Computed values

SevenNet-0 (machine-learned potential) run on TaCo2Al in Fm-3m, -2.25% uniaxial strain along [110], other dimensions held (remark: without LO-TO splitting) finished: highest-frequency Γ mode without LO–TO splitting = 252 cm^-1
r2SCAN meta-GGA run on ordered CuTe0.5S1.5 in No. 9 (remark: without LO-TO splitting) finished: highest-frequency Γ mode without LO–TO splitting = 339 cm^-1
PET-OMat-S (machine-learned potential) run on InIrLi2 in No. 139 (remark: without LO-TO splitting) finished: highest-frequency Γ mode without LO–TO splitting = 406 cm^-1
r2SCAN meta-GGA run on Ti2Si3C5 in No. 44 (remark: without LO-TO splitting) finished: highest-frequency Γ mode without LO–TO splitting = 826 cm^-1
r2SCAN meta-GGA run on TiNiGa in No. 189, under biaxial strain of +0.5% in the (10-10) plane (remark: without LO-TO splitting) finished: highest-frequency Γ mode without LO–TO splitting = 272 cm^-1
DFT (PBEsol) run on TiS in P63/mmc, -2.4% biaxial strain in the (10-10) plane (remark: without LO-TO splitting) finished: highest-frequency Γ mode without LO–TO splitting = 385 cm^-1
r2SCAN+U run on Ba5Mo2O10 in Cc (remark: without LO-TO splitting) finished: highest-frequency Γ mode without LO–TO splitting = 776 cm^-1
DFT (PBEsol) run on ZrTe in No. 109 (remark: without LO-TO splitting) finished: highest-frequency Γ mode without LO–TO splitting = 216 cm^-1
r2SCAN+U run on Co3TeO6 in No. 146 (remark: without LO-TO splitting) finished: highest-frequency Γ mode without LO–TO splitting = 676 cm^-1
MACE-MPA-0 (machine-learned potential) run on ScBi3Ti2O9 in C2/m (remark: without LO-TO splitting) finished: highest-frequency Γ mode without LO–TO splitting = 613 cm^-1
DFT (PBEsol) run on TaRu3Ge2 in No. 123, uniaxially strained by +1.6% along [001], zero transverse strain (remark: without LO-TO splitting) finished: highest-frequency Γ mode without LO–TO splitting = 248 cm^-1
DFT (PBEsol) run on NiCu2Sn4 in No. 12 (remark: without LO-TO splitting) finished: highest-frequency Γ mode without LO–TO splitting = 234 cm^-1
PET-OMat-S (machine-learned potential) run on BeHg4Se3S2 in No. 44 (remark: without LO-TO splitting) finished: highest-frequency Γ mode without LO–TO splitting = 450 cm^-1
r2SCAN+rVV10 run on ordered Cd0.5Zn0.5Te0.5Se0.5 in No. 9 (remark: without LO-TO splitting) finished: highest-frequency Γ mode without LO–TO splitting = 211 cm^-1
MACE-MPA-0 (machine-learned potential) run on LaTi2PdRh in No. 107 (remark: without LO-TO splitting) finished: highest-frequency Γ mode without LO–TO splitting = 222 cm^-1
r2SCAN meta-GGA run on Hf2TiMnAl3 in No. 183, -1% [11-20] uniaxial strain (remark: doubtful; without LO-TO splitting) finished: highest-frequency Γ mode without LO–TO splitting = 484 cm^-1